Simulation summary

## Sm2O2(CN2) [P-3m1, no. 164], Cl substituting for O (Cl_O)
r2SCAN with HSE06 band edges results
remark: further charges may be stable; 4f levels left out
transition level above valence band (+1/0): 4.33 eV
transition level below conduction band (+1/0): 0.72 eV
transition level above valence band (0/-1): 4.65 eV
transition level below conduction band (0/-1): 0.40 eV

## Sr4BiI5 [C2/m, no. 12], H interstitial defect (H_i)
DD-RSH-CAM results
transition level above valence band (+1/-1): 1.08 eV
transition level below conduction band (+1/-1): 1.62 eV

## SrLaAgSe2S [Cmcm], La vacancy
hybrid DFT (HSE06) results
remark: further charges may be stable
transition level above valence band (+1/0): 0.93 eV
transition level below conduction band (+1/0): 1.38 eV
transition level above valence band (0/-3): 0.95 eV
transition level below conduction band (0/-3): 1.36 eV

## CdZn3Se4 [P-4m2], N on Se's site, site 2g at 0 0.5 0.62
r2SCAN+rVV10 with HSE06 band edges results
transition level above valence band (0/-1): 0.10 eV
transition level below conduction band (0/-1): 2.01 eV

## spinel MgSc2Se4, Mg vacancy (V_Mg)
hybrid DFT (HSE06) results
transition level above valence band (+2/-2): 0.50 eV
transition level below conduction band (+2/-2): 1.53 eV

## ZnGa2S4 [P-42m, no. 111], S-on-Zn antisite (S_Zn)
DD-RSH-CAM results
transition level above valence band (+1/0): 1.07 eV
transition level below conduction band (+1/0): 2.69 eV
transition level above valence band (0/-2): 2.66 eV
transition level below conduction band (0/-2): 1.10 eV

## Cu6TaNbSe8 [F-43m], interstitial H
hybrid DFT (HSE06) results
transition level above valence band (+1/0): 1.03 eV
transition level below conduction band (+1/0): 1.27 eV
transition level above valence band (0/-1): 1.34 eV
transition level below conduction band (0/-1): 0.96 eV

## orthorhombic MgGeN2 [Pna21], Li on Mg's site
r2SCAN with HSE06 band edges results
remark: further charges may be stable
transition level above valence band (0/-1): 1.03 eV
transition level below conduction band (0/-1): 3.11 eV

## GeAt4O12 [P-1, no. 2], O vacancy (V_O), Wyckoff site 2i, x = 0.16, y = 0.24, z = 0.88
r2SCAN with HSE06 band edges results
remark: further charges may be stable
transition level above valence band (+2/0): 1.27 eV
transition level below conduction band (+2/0): 2.03 eV

## MgZrN2 [R-3m, no. 166], Mg-on-Zr antisite (Mg_Zr)
r2SCAN with HSE06 band edges results
remark: further charges may be stable
transition level above valence band (0/-1): 0.01 eV
transition level below conduction band (0/-1): 2.04 eV
transition level above valence band (-1/-2): 0.02 eV
transition level below conduction band (-1/-2): 2.02 eV

## KSc2F7 [Cmmm], F vacancy, site 8q at 0.19 0.14 0.5
DD-RSH-CAM results
remark: further charges may be stable
transition level above valence band (+1/0): 10.57 eV
transition level below conduction band (+1/0): 2.35 eV
transition level above valence band (0/-1): 11.40 eV
transition level below conduction band (0/-1): 1.53 eV

## alarsite (AlAsO4), Mo substituting for As (Mo_As)
hybrid DFT (HSE06) results
transition level above valence band (+1/0): 4.17 eV
transition level below conduction band (+1/0): 2.12 eV

## pseudowollastonite-type BaGeO3, O vacancy (V_O), 8f site at (0.22, 0.41, 0.39)
hybrid DFT (HSE06) results
remark: further charges may be stable
transition level above valence band (+2/+1): 1.25 eV
transition level below conduction band (+2/+1): 4.17 eV
transition level above valence band (+1/0): 2.07 eV
transition level below conduction band (+1/0): 3.35 eV

## o-HfO2 [Pca21, no. 29], Se substituting for O (Se_O), 4a (0.13, 0.43, 0.36)
hybrid DFT (HSE06) results
transition level above valence band (+4/+2): 1.33 eV
transition level below conduction band (+4/+2): 4.75 eV
transition level above valence band (+2/0): 2.09 eV
transition level below conduction band (+2/0): 3.99 eV

## Ca4LaO(BO3)3 [Cm, no. 8], Mg substituting for La (Mg_La)
r2SCAN with HSE06 band edges results
transition level above valence band (0/-1): 1.46 eV
transition level below conduction band (0/-1): 4.60 eV

## HTeO3 [Pna21, no. 33], N substituting for O (N_O), 4a (0.23, 0.0, 0.68)
r2SCAN+rVV10 with HSE06 band edges results
transition level above valence band (0/-1): 1.07 eV
transition level below conduction band (0/-1): 2.89 eV

## GaAl2P3 [Cc, no. 9], Al self-interstitial (Al_i)
r2SCAN with HSE06 band edges results
remark: further charges may be stable
transition level above valence band (+1/0): 2.24 eV
transition level below conduction band (+1/0): 0.05 eV

## CdSbP [C2, no. 5], Ge substituting for P (Ge_P)
r2SCAN+rVV10 with HSE06 band edges results
transition level above valence band (0/-1): 0.01 eV
transition level below conduction band (0/-1): 0.71 eV

## orthorhombic SrHfO3 [Pnma, no. 62], N substituting for O (N_O), crystallographic site 8d, x/a = 0.22, y/b = 0.54, z/c = 0.72
r2SCAN with HSE06 band edges results
remark: further charges may be stable
transition level above valence band (+3/+2): 1.12 eV
transition level below conduction band (+3/+2): 4.74 eV
transition level above valence band (+2/0): 1.71 eV
transition level below conduction band (+2/0): 4.15 eV
transition level above valence band (0/-1): 2.23 eV
transition level below conduction band (0/-1): 3.63 eV

## AlN [P42/mnm, no. 136], H interstitial defect (H_i)
r2SCAN with HSE06 band edges results
transition level above valence band (+1/-1): 3.41 eV
transition level below conduction band (+1/-1): 1.80 eV

## CsCuS4 [P212121, no. 19], F substituting for S (F_S), 4a (0.18, 0.9, 0.1)
r2SCAN+rVV10 with HSE06 band edges results
transition level above valence band (+1/0): 0.55 eV
transition level below conduction band (+1/0): 2.30 eV
transition level above valence band (0/-1): 1.36 eV
transition level below conduction band (0/-1): 1.49 eV

## Cu2InGaTe2Se2 [C2], Mg on Ga's site
hybrid DFT (HSE06) results
transition level above valence band (0/-1): 0.03 eV
transition level below conduction band (0/-1): 0.94 eV

## fergusonite LaNbO4, Nb-on-La antisite (Nb_La)
hybrid DFT (HSE06) results
remark: further charges may be stable
transition level above valence band (+2/+1): 3.08 eV
transition level below conduction band (+2/+1): 2.29 eV
transition level above valence band (+1/0): 3.84 eV
transition level below conduction band (+1/0): 1.53 eV
transition level above valence band (0/-2): 4.65 eV
transition level below conduction band (0/-2): 0.72 eV

## CaZn(CO3)2 [R-3, no. 148], Li substituting for Ca (Li_Ca)
r2SCAN with HSE06 band edges results
remark: further charges may be stable
transition level above valence band (0/-1): 1.47 eV
transition level below conduction band (0/-1): 4.71 eV